When HgSn3Te3Se (Amm2) (on the lattice of PbSn3Te3Se) is calculated with r2SCAN, the lowest optical phonon at the zone centre (negative if imaginary) is -64.02 cm⁻¹.